Calculated properties

* Ce2MgSi2 (P4/mbm): DFT-r2SCAN total magnetic moment per atom 0.2 μB/atom
* La2Co2P2N (C2/m): DFT-r2SCAN total magnetic moment per atom 0.4 μB/atom
* CuTa2O6 (C2/m): r2SCAN+U total magnetic moment per atom 0.0 μB/atom
* CeTiO4 (C2/c): DFT-r2SCAN total magnetic moment per atom 0.0 μB/atom
* Ca5Ag2Sb (I4/mcm): DFT-r2SCAN total magnetic moment per atom 0.1 μB/atom
* CsTa6C3Se6 (P-31m): DFT-r2SCAN total magnetic moment per atom 0.0 μB/atom
* Mg3CoNi2 (Fd-3m): DFT-r2SCAN total magnetic moment per atom 0.4 μB/atom
* MgMn2Br6 (C2/m): r2SCAN+U+rVV10 total magnetic moment per atom 0.0 μB/atom
* Mg30FeVO32 (P4/mmm): r2SCAN+U total magnetic moment per atom 0.1 μB/atom
* Suzuki-type Li6VCl8: r2SCAN+U total magnetic moment per atom 0.0 μB/atom
* HfTaV (P3m1): DFT-r2SCAN total magnetic moment per atom 0.5 μB/atom
* BiZn4Cr3(P2O7)4 (P1): r2SCAN+U total magnetic moment per atom 0.0 μB/atom
* Cu3O2 (R-3m): DFT-r2SCAN total magnetic moment per atom 0.2 μB/atom
* Ag2Si2O5 (Pbcm): DFT-r2SCAN total magnetic moment per atom 0.0 μB/atom
* Na2MnSnSe4 (I-4): r2SCAN+rVV10 total magnetic moment per atom 0.0 μB/atom
* Rh2WO6 (P321): r2SCANh total magnetic moment per atom 0.0 μB/atom
* Co8Al (I4/mmm): DFT-PBEsol total magnetic moment per atom 1.3 μB/atom
* KLi5Nb6O12 (R-3m): DFT-r2SCAN total magnetic moment per atom 0.0 μB/atom
* ScMnRh2 (P4/mmm): DFT-r2SCAN total magnetic moment per atom 1.1 μB/atom
* Ni9AuSb2 (P4/mmm): DFT-r2SCAN total magnetic moment per atom 0.1 μB/atom
* Ag2ZrTiN2S2 (Pm): r2SCANh total magnetic moment per atom 0.0 μB/atom
* Bi6Cu5O12 (P-1): DFT-PBEsol total magnetic moment per atom 0.0 μB/atom
* CePtZn (Pnma): DFT-r2SCAN total magnetic moment per atom 0.3 μB/atom
* SiO2 (I-42d): r2SCAN+rVV10 total magnetic moment per atom 0.0 μB/atom
* TlBO3 (R-3c): DFT-HSE06 total magnetic moment per atom 0.0 μB/atom
* ZrNb3CrN5 (R3m): DFT-r2SCAN total magnetic moment per atom 0.2 μB/atom
* Na2IrO3 (C2/m): DFT-PBEsol total magnetic moment per atom 0.2 μB/atom
* BaMnZnP (P4/nmm): r2SCAN+rVV10 total magnetic moment per atom 0.0 μB/atom
* CrFeIr2 (P2/m): DFT-r2SCAN (remark: doubtful) total magnetic moment per atom 0.3 μB/atom
* TlMn2O4 (C2/c): r2SCAN+U total magnetic moment per atom 0.0 μB/atom
* Pb2MnWO6 (C2/m), spins up-up-down: DFT (LDA) total magnetic moment per atom 0.2 μB/atom
* Tc8Co (I4/mmm): DFT-r2SCAN total magnetic moment per atom 0.2 μB/atom